DFT results

- Y3Co8Al (R3m): r²SCAN electric field gradient V_zz at Al -0.23 ×10²¹ V/m², Al quadrupolar asymmetry parameter η_Q 0.00, magnitude of the Al quadrupole coupling constant 0.801 MHz, maximum aluminum nuclear quadrupole resonance (NQR) frequency 0.240 MHz
- 1L-ZrNI/1L-WSSe: HSE06 with r2SCAN's spin-orbit shift theoretical energy gap of WSSe 1.90 eV, theoretical energy gap of ZrNI 1.17 eV
- Cs2MgF4 (I4/mmm): HSE06 theoretical band gap E_g 8.45 eV
- Li4SrN2 (I41/amd): r2SCAN+SOC (remark: The undoped crystal's own electrons and holes change the coefficient by 10 μV/K or more up to 10¹⁸ per cm³ at 900 K, and the second set's often at heavier doping and lower temperature too. Those values hang on the gap, and on giving electrons and holes the same relaxation time. r2SCAN usually makes a gap too narrow. HSE06 gives these bands a gap of 1.83 eV) relaxation-time-normalized electrical conductivity of the undoped crystal parallel to the a axis at 900 K 0.0036 ×10¹⁸ per Ω m s, intrinsic electrical conductivity in the c direction divided by the relaxation time at 900 K 0.0045 ×10¹⁸ per Ω m s
- RuPb2 (I4/mcm), under an applied pressure of 6 GPa: PBEsol minimum optical phonon frequency ω_min at the Γ point (imaginary modes negative) 59.11 1/cm
- Ta28.57O71.43 glass, point defect P_O: HSE06 (remark: this method missed its lab check; a learned potential made the glass; only 2 of 6 sites gave a value) spread (1σ) across sites of the vertical defect level above E_v for charge +1 to 0 0.10 eV
- NaZrIr5Si2 (P4/mmm): r²SCAN enthalpy of formation -0.64 eV per atom
- MnCo4 (I4/m): r²SCAN spin polarization at E_F -57 %
- Ca2IrIn8 (P4/mmm): r²SCAN elastic tensor component C11 105 GPa, elastic tensor component C12 30.5 GPa, elastic tensor component C13 38.0 GPa, elastic tensor component C33 88.1 GPa, elastic tensor component C44 35.5 GPa, elastic tensor component C66 29.4 GPa
- PdAg (I41/amd): r²SCAN unscreened Drude plasma frequency ħω_p 4.83 eV, minimum principal-axis bare plasma energy ħω_p,min 4.64 eV, negative of the ratio of the real to the imaginary part of the permittivity at 633 nm 0.36, solar absorptance α_s (opaque) 39 %, light transmittance τ_v of a 10 nm layer 26 %, width of the hyperbolic region 0.00 eV
- monoclinic HfO2, C_O–Lu_Hf complex: r²SCAN lowest calculated energy vs. the NN pair (charge -3, separation 4.6 Å) -0.47 eV, lowest calculated energy vs. the NN pair (charge -3, separation 4.92 Å) -0.55 eV
- La2Zn4Ga3Al (P-4m2): r²SCAN absorptive part of the interband relative permittivity at 3 eV 18, absorptive part of the interband relative permittivity at 5 eV 8.8
- BiN2F3 (P21/m), (10-4) facet, outermost layer 3 F (out of BiN2F3), subsurface BiN2 (out of BiN2F3) and BiN2F3, from the bulk band edges: HSE06 CBM depth below vacuum 2.46 eV
- skutterudite RhSb3, p-type carriers: r2SCAN+SOC (remark: The undoped crystal's own electrons and holes change the coefficient by 10 μV/K or more up to 10¹⁸ per cm³ at 300 K, up to 10¹⁹ at 600 K and up to 10¹⁹ at 900 K, and the second set's often at heavier doping and lower temperature too. Those values hang on the gap, and on giving electrons and holes the same relaxation time. HSE06 gives these bands a gap of 0.09 eV) peak τ-scaled power factor σS²/τ at 300 K 0.81 ×10¹⁰ W/(m K² s), peak τ-scaled power factor σS²/τ at 600 K 3.0 ×10¹⁰ W/(m K² s), peak τ-scaled power factor σS²/τ at 900 K 9.4 ×10¹⁰ W/(m K² s)
- Ga2AlVO6 (C2/c), absolute temperature 300 K: r2SCAN+U intragranular κ_lat along the a axis (grain size 100 nm) 8.0 W/(m·K), lattice thermal conductivity κ_L of an individual 100 nm crystallite along the b axis 9.9 W/(m·K), lattice thermal conductivity along the c axis within a single 100 nm grain 13 W/(m·K)
- NaBeScTe3 (Cmcm): r2SCAN+rVV10 mean Bader effective charge Q_B of Na 0.87 e, mean Bader effective charge Q_B of Be 1.53 e, mean Bader effective charge Q_B of Sc 1.70 e, mean Bader effective charge Q_B of Te -1.37 e
- perovskite LaInO3, point defect F_O, Wyckoff position 4c at (0.46, 0.25, 0.61), growth conditions giving the defect its lowest formation energy: r2SCAN with HSE06 band edges E_form at the VBM (q = +1) -2.12 eV, E_form at the VBM (q = 0) 2.18 eV, E_form at the VBM (q = -1) 6.57 eV
- SrDy2O4 (Pnma), absolute temperature 300 K: r²SCAN median v_g of heat-carrying phonons along the direction of lowest κ 1.9 km/s, median relaxation time τ of the heat carriers in the most thermally resistive direction 15 ps
- Ca4Zr4SnGe7O28 (P1): r²SCAN density ρ 4.43 g/cm3, energy above the lowest-energy combination of other phases 28 meV atom⁻¹, cohesive energy (E_coh) 5.86 eV per atom
- LiCo2Ni8 (C2/m): r2SCAN+DMFT at 600 K with a fixed double counting relative DMFT spectral weight of the magnetic ions at the poorer gap edge (taken as 0 for no gap or a gap set by a wide band) 0.00 %, DMFT lasting moment m averaged over the Co sites 0.90 μB
- Sr2TiO4(001) on Na2S(111): r2SCAN+rVV10 W_sep 0.70 J/m^2, shortest interatomic distance across the interface 2.24 angstrom, potential step due to the interface dipole 0.19 eV
- CuAlTe2(001) on SnO(001): r2SCAN+rVV10 shortest interatomic distance across the interface 3.90 angstrom
- Ta2Pb (I4/mmm): HSE06 bulk modulus B_0 165 GPa
- PtP2S6 (C2): r2SCAN+SOC (remark: The undoped crystal's own electrons and holes change the coefficient by 10 μV/K or more up to 10¹⁸ per cm³ at 900 K, and the second set's often at heavier doping and lower temperature too. Those values hang on the gap, and on giving electrons and holes the same relaxation time. r2SCAN usually makes a gap too narrow. HSE06 gives these bands a gap of 1.85 eV) Seebeck coefficient S (undoped, DOS scattering, 600 K) -204 μV K⁻¹, Seebeck coefficient S (undoped, DOS scattering, 900 K) -165 μV K⁻¹
- Ba2CuAu2 (C2/m): r²SCAN width of the hyperbolic region 0.00 eV, mean imaginary dielectric constant ε₂ due to interband transitions at wavelengths of 800 to 2500 nm 27
- CrRu6Al5 (Cmmm): r²SCAN reflectivity at 450 nm 52 %, reflectivity at 550 nm 56 %, reflectivity at 633 nm 62 %, reflectivity at 650 nm 62 %
- Y2MoO6 (C2/c): r²SCAN electronic part of the relative permittivity at the r²SCAN level 4.37
- Sb2XeF12 (P21): r2SCAN+rVV10 E above hull 1 meV atom⁻¹, cohesive energy (E_coh) 3.19 eV per atom, density ρ 4.07 g/cm3, energy of formation including the spin-orbit interaction -2.110 eV per atom; vs lab value: density 3.69 g/cm³ (monoclinic)
- Cs3GaSb2 (Immm), temperature: 300: Boltzmann equation in PET-MAD, on a structure that the potential relaxed and DFT didn't mean LTC at 300 K (phonon Boltzmann equation, machine-learned force field) 0.27 W/(m·K), largest principal value of the lattice thermal conductivity tensor at 300 K (machine learning interatomic potential, phonon BTE) 0.32 W/(m·K), lowest principal lattice thermal conductivity (LTC) at 300 K from a phonon BTE calculation with a machine learning potential (MLP) 0.20 W/(m·K), ratio of largest to smallest principal lattice thermal conductivity at 300 K from the phonon Boltzmann equation with a machine-learnt potential 1.60, mean lattice contribution to the thermal conductivity at 300 K with all elements monoisotopic (Boltzmann equation, machine-learnt potential) 0.28 W/(m·K), mean ratio of phonon linewidth to phonon frequency at 300 K from the Boltzmann equation with MLIP force constants 5.90 %
- Cu3AgAu4O8 (Pm): rev-vdW-DF2 atomic volume 13.7 Å³ per atom
- Rb2YP2S7 (C2): r2SCAN+rVV10 number of 4p electrons per rubidium atom in filled states 6.0, occupied Rb 4p band center relative to the valence band maximum -10.08 eV, number of 4d electrons per yttrium atom in filled states 1.7, number of 3p electrons per phosphorus atom in filled states 2.9, number of 3p electrons per sulfur atom in filled states 4.7, occupied S 3p band center relative to the valence band maximum -2.18 eV
- MgBeSi2P4 (I-4): r²SCAN mean force-constant self-term for Mg 134 N/m, mean force-constant self-term for Be 109 N/m, mean force-constant self-term for Si 243 N/m, mean force-constant self-term for P 202 N/m